Simulation summary

C<sub>14</sub>H<sub>11</sub>O<sub>4</sub>Rb [C2/c, monoclinic] by r2SCAN+rVV10 => elastic stiffness constant C<sub>44</sub> 1.7 GPa, elastic stiffness constant C<sub>55</sub> 9.6 GPa, elastic stiffness constant C<sub>66</sub> 2.8 GPa, elastic stiffness constant C<sub>15</sub> 7.0 GPa, elastic stiffness constant C<sub>25</sub> 0.6 GPa, elastic stiffness constant C<sub>35</sub> 1.9 GPa
Mg<sub>3</sub>Zn<sub>3</sub>S<sub>2</sub>Se<sub>2</sub>Te<sub>2</sub> [C2, monoclinic] by TPSSh => calculated E<sub>g</sub> 2.19 eV
ordered ZnTe<sub>0.5</sub>S<sub>0.5</sub> [P-4m2, tetragonal] by r2SCAN meta-GGA => m<sub>n</sub>* parallel to the (001) plane 0.19 m_e, electron m* (∥ c) 0.17 m_e
La6Zn3Al [P21/m] by r2SCAN meta-GGA => plasma energy 1.69 eV, square root of the mean-square Fermi velocity 1.89 ×10⁵ m/s, ρ<sub>0λ</sub> product 35.6 ×10⁻¹⁶ Ω m², lowest plasma frequency ω<sub>p</sub> 1.53 eV, highest plasma frequency ω<sub>p</sub> in any direction 1.86 eV, product of resistivity and electron mean free path along the most favourable axis 29.6 ×10⁻¹⁶ Ω m²
Ga<sub>4</sub>BAs<sub>5</sub> [R3m, rhombohedral], substitutional Al impurity at the B site, 1 out of 4 by r2SCAN+rVV10 => calculated width of the largest electronic gap close to E<sub>F</sub> 0.362 eV, calculated E<sub>LUMO</sub> − E<sub>HOMO</sub> 0.362 eV
C22H34Al2N2 [P-1] by r2SCAN+rVV10 => magnitude of the Al quadrupole coupling constant 22.3 MHz, highest zero-field quadrupole resonance frequency of the Al nuclei 6.69 MHz
ordered Mg<sub>0.5</sub>Hg<sub>0.5</sub>O [Pmmn, orthorhombic], cell parameters taken from MgCdO<sub>2</sub> by DFT (PBEsol) => density of electronic states g(E) within roughly 0.2 eV on either side of the Fermi level 0.082 states/eV per atom
Ga<sub>2</sub>AlTe<sub>3</sub> [C2/m, monoclinic] by r2SCAN+rVV10 => electric field gradient V<sub>zz</sub> at Al -2.37 ×10²¹ V/m², η<sub>Q</sub>(Al) 0.23, magnitude of the Al quadrupole coupling constant 8.38 MHz, highest zero-field quadrupole resonance frequency of the Al nuclei 2.49 MHz
NaTi<sub>2</sub>N<sub>3</sub> [Cmcm, orthorhombic] by r2SCAN shifted to the HSE06 gap => refractive index n along [100] at λ = 589 nm 3.18, refractive index along the b axis at 589 nm 2.30, refractive index n<sub>c</sub> at 589 nm 3.17
ScAuHg [P4/mmm, tetragonal] by DFT (PBEsol) (remark: without LO-TO splitting) => highest Γ-point phonon frequency 234 cm^-1
Rb<sub>2</sub>Na<sub>3</sub>InO<sub>4</sub> [Pnnm, orthorhombic] by r2SCAN meta-GGA => r2SCAN band gap without spin-orbit coupling 2.59 eV
double perovskite La<sub>2</sub>CuIrO<sub>6</sub> [P2<sub>1</sub>/c, monoclinic] by r2SCAN meta-GGA => SOC-corrected cohesive energy 5.81 eV atom⁻¹